* tetragonal ZnFe2Si (P4/mmm, tetragonal): PET-OMat-S (machine-learned potential) unit-cell volume 45.78 Å³, number of formula units Z 1
* cubic SnAu6Sb (Fm-3m, cubic): TPSS unit-cell volume 612.3 Å³, number of atoms in the cell 32, volume per atom 19.13 Å³
* cubic Fe4HfP12 (Im-3, cubic): DFT (r2SCAN) unit-cell volume 458.7 Å³, number of atoms in the cell 34
* FeTe (I-4m2): DFT (r2SCAN) unit-cell volume 112.4 Å³, number of atoms in the cell 4, volume per atom 28.11 Å³
* MnRh2SeO8 (P2/m): DFT (r2SCAN) unit-cell volume 121.1 Å³, number of atoms in the cell 12
* BAl4Sb5 (Cm): DFT (PBEsol) unit-cell volume 532.8 Å³, number of atoms in the cell 20, volume per atom 26.64 Å³
* monoclinic Pb5Be2S5Se2 (Cm, monoclinic): DFT (PBEsol) unit-cell volume 707.5 Å³, number of formula units Z 2
* Ba2Zn2PAsO (Cm): hybrid DFT (HSE06) unit-cell volume (Z = 2) 310.8 Å³
* CaPdRuGe2 (I-4m2): DFT (PBEsol) unit-cell volume 178.3 Å³, number of atoms in the cell 10, volume per atom 17.83 Å³
* trigonal Bi2PCl (P3m1, trigonal): rev-vdW-DF2 unit-cell volume 337.4 Å³, number of formula units Z 3
* tetragonal Ni2Pt2GeSi (P4mm, tetragonal): PET-OMat-S (machine-learned potential) unit-cell volume 80.45 Å³, number of formula units Z 1
* Mn3Fe (Immm): DFT (r2SCAN) unit-cell volume (8 atoms) 100.6 Å³
* Ti2Pd5 (C2/c): MEAM (force field) unit-cell volume 420.7 Å³, number of atoms in the cell 28, volume per atom 15.03 Å³
* tetragonal Rh3Mn2In (P4/mmm, tetragonal): PET-OMat-S (machine-learned potential) unit-cell volume 90.05 Å³, number of formula units Z 1
* hcp Al (P63/mmc): CHGNet 0.3.0 (machine-learned potential) unit-cell volume (2 atoms) 33.26 Å³
* tetragonal ordered Ta0.25Nb0.75Pd (I4/mmm, tetragonal): SevenNet-0 (machine-learned potential) unit-cell volume 264.9 Å³, number of atoms in the cell 16
* monoclinic NiTb5S4 (C2/m, monoclinic): DFT (r2SCAN) unit-cell volume (20 atoms) 431.6 Å³
* hexagonal AlMg14Sb (P-6m2, hexagonal): DFT (r2SCAN) unit-cell volume 351.8 Å³, number of formula units Z 1
* monoclinic SnGa4O8 (C2/m, monoclinic): r2SCAN+rVV10 unit-cell volume 297.7 Å³, number of atoms in the cell 26, volume per atom 11.45 Å³
* monoclinic TiGeN2O (Cc, monoclinic): DFT (r2SCAN) unit-cell volume (Z = 4) 307.4 Å³
* orthorhombic ZrInF5 (Imm2, orthorhombic): DFT (r2SCAN) unit-cell volume 300.3 Å³, number of atoms in the cell 14
* monoclinic BiSn2Au3 (P2_1/m, monoclinic): DFT (PBEsol) unit-cell volume (Z = 2) 279.1 Å³
* Sc6Te3SeS2 (C2/m): DFT (r2SCAN) unit-cell volume (Z = 2) 523.1 Å³
* orthorhombic AlNbHf2C4 (Pmmm, orthorhombic): SevenNet-l3i5 (machine-learned potential) unit-cell volume (8 atoms) 93.96 Å³